r2SCAN meta-GGA gives SnNbSe2 (space group P-6m2) a Vzz(Sn) of 13.3 ×10²¹ V/m², an asymmetry parameter of the electric field gradient at Sn of 0.00, a Vzz(Nb) of -4.82 ×10²¹ V/m², an asymmetry parameter of the electric field gradient at Nb of 0.00, a magnitude of CQ(Nb) of 37.3 MHz and a highest nuclear quadrupole resonance frequency of niobium of 6.21 MHz.
r2SCAN meta-GGA predicts that tetragonal ZrFe4B4 (space group P42/nmc) has a Vzz(Zr) of -4.83 ×10²¹ V/m², an asymmetry parameter of the electric field gradient at Zr of 0.07, a magnitude of CQ(Zr) of 20.5 MHz, a highest nuclear quadrupole resonance frequency of zirconium of 6.16 MHz, a Vzz(Fe) of 3.01 ×10²¹ V/m² and an asymmetry parameter of the electric field gradient at Fe of 0.45.
r2SCAN+rVV10 gives monoclinic BiPd2F8 (space group C2/m) a Vzz(Bi) of 16.5 ×10²¹ V/m², an asymmetry parameter of the electric field gradient at Bi of 0.47, a magnitude of CQ(Bi) of 168 MHz and a highest nuclear quadrupole resonance frequency of bismuth of 27.5 MHz.
r2SCAN meta-GGA gives monoclinic RbNiVS3 (space group P21/m) a Vzz(Rb) of -5.53 ×10²¹ V/m², an asymmetry parameter of the electric field gradient at Rb of 0.56, a magnitude of CQ(Rb) of 17.9 MHz, a highest nuclear quadrupole resonance frequency of rubidium of 9.38 MHz, a Vzz(Ni) of -1.41 ×10²¹ V/m² and an asymmetry parameter of the electric field gradient at Ni of 0.56.
r2SCAN meta-GGA predicts that rhombohedral CsK2CoH6 (space group R-3) has a Vzz(Cs) of 3.72 ×10²¹ V/m², an asymmetry parameter of the electric field gradient at Cs of 0.00, a magnitude of CQ(Cs) of 0.309 MHz, a highest nuclear quadrupole resonance frequency of cesium of 0.066 MHz, a Vzz(K) of -0.52 ×10²¹ V/m² and an asymmetry parameter of the electric field gradient at K of 0.00.
r2SCAN+rVV10 gives orthorhombic SrInP (space group Pnma) a Vzz(Sr) of 3.16 ×10²¹ V/m², an asymmetry parameter of the electric field gradient at Sr of 0.04, a magnitude of CQ(Sr) of 23.3 MHz, a highest nuclear quadrupole resonance frequency of strontium of 3.88 MHz, a Vzz(In) of 12.0 ×10²¹ V/m² and an asymmetry parameter of the electric field gradient at In of 0.40.
r2SCAN meta-GGA gives hexagonal LiCaGa4 (space group P-6m2) a Vzz(Li) of 0.01 ×10²¹ V/m², a Vzz(Ca) of 0.59 ×10²¹ V/m², an asymmetry parameter of the electric field gradient at Ca of 0.00, a magnitude of CQ(Ca) of 0.579 MHz and a highest nuclear quadrupole resonance frequency of calcium of 0.124 MHz.
r2SCAN meta-GGA gives V3C2As (space group P63/mmc) a Vzz(C) of 0.51 ×10²¹ V/m², an asymmetry parameter of the electric field gradient at C of 0.00, a Vzz(As) of -11.5 ×10²¹ V/m², an asymmetry parameter of the electric field gradient at As of 0.00, a magnitude of CQ(As) of 86.8 MHz and a highest nuclear quadrupole resonance frequency of arsenic of 43.4 MHz.
r2SCAN+rVV10 gives rhombohedral silver bismuth sulfide (space group R-3m) a Vzz(Ag) of -22.5 ×10²¹ V/m², an asymmetry parameter of the electric field gradient at Ag of 0.00, a Vzz(Bi) of 3.43 ×10²¹ V/m², an asymmetry parameter of the electric field gradient at Bi of 0.00, a magnitude of CQ(Bi) of 35.0 MHz and a highest nuclear quadrupole resonance frequency of bismuth of 5.84 MHz.
r2SCAN meta-GGA gives tetragonal Y2ScPdO (space group P4/mmm) a Vzz(O) of -1.97 ×10²¹ V/m², an asymmetry parameter of the electric field gradient at O of 0.00, a magnitude of CQ(O) of 1.22 MHz and a highest nuclear quadrupole resonance frequency of oxygen of 0.365 MHz.
r2SCAN+rVV10 predicts that rhombohedral Pb2In3SbS8 (space group R3m) has a Vzz(In) of -10.1 ×10²¹ V/m², an asymmetry parameter of the electric field gradient at In of 0.11, a magnitude of CQ(In) of 189 MHz, a highest nuclear quadrupole resonance frequency of indium of 31.5 MHz, a Vzz(Sb) of -21.0 ×10²¹ V/m² and an asymmetry parameter of the electric field gradient at Sb of 0.00.
r2SCAN meta-GGA predicts that hexagonal Mg6RhSb2 (space group P-62m) has a Vzz(Rh) of 1.93 ×10²¹ V/m², an asymmetry parameter of the electric field gradient at Rh of 0.00, a Vzz(Sb) of -4.01 ×10²¹ V/m², an asymmetry parameter of the electric field gradient at Sb of 0.00, a magnitude of CQ(Sb) of 52.7 MHz and a highest nuclear quadrupole resonance frequency of antimony of 15.8 MHz.